First-principles data

HSE06+D3 run on triclinic C₂₀H₁₇N₃O₃ in P1, 2 GPa finished: d_max from H to its first coordination shell = 1.092 Å, ΔV/V_0 = -10.93 %